crystal & space group & system & method & result \\
\hline
Au3Zn [R1] & - & - & DFT (r2SCAN) & density of states at the Fermi level 0.20 per eV per atom \\
Zn4B2O7 & C2 & - & DFT (r2SCAN) & cell volume per atom 13.0 Å3/atom \\
Ge2Sb2Se5 & P-3m1 & (01-13) surface, GeSbSe2 termination above Se & r2SCAN+rVV10 & computed surface electronic gap 0.31 eV \\
RhNiCu & P4mm & - & PBEsol+SOC & magnetic moment per atom 0.36 μB/atom \\
ScRu4Ge3 & I4/mmm & - & DFT (r2SCAN) & formation energy per atom -0.46 eV per atom \\
Heusler LiNi2Ge & Fm-3m & - & DFT (r2SCAN) & color coordinate L* 76; a* value -1; CIE 1976 b* coordinate 9; chroma C* 9 \\
La3Ag2Zn2Si4 & Immm & - & DFT (r2SCAN) & absorption cross section per unit volume of a small sphere in water from 400 to 700 nm 14 μm²/μm³; absorption cross section per unit volume of a small sphere in water from 700 to 1350 nm 6.6 μm²/μm³ \\
Ba4SbTe2Br & I4/mmm & (100) surface, 6.9 Å film & rev-vdW-DF2 & surface EA 2.55 eV \\
Zr4CuN2 & Cmcm & temperature: 1600 & PET-MAD, by classical dynamics & average linear CTE (300–1600 K, MD with a universal MLIP) 9.8 10⁻⁶/K \\
Cr4SnGeC2 & P-6m2 & - & DFT (r2SCAN) & ρλ along the worst axis 117 ×10⁻¹⁶ Ω m² \\
YTc4Si2 & Cmmm & - & DFT-PBEsol & formation energy per atom -0.55 eV per atom \\
AgCuHgSiS4 & I-4 & magnesium atom occupying a copper lattice site & r2SCAN with HSE06 band edges & transition level ε(+1/0) measured from the VBM 1.45 eV; donor ionization energy (+1/0) 0.01 eV \\